With DFT-r2SCAN, we obtain for orthorhombic Ba-Ca-Zn-Bi compound BaCaZnBi2 [Cmc2_1] a conduction-band effective mass of 0.26 m_0.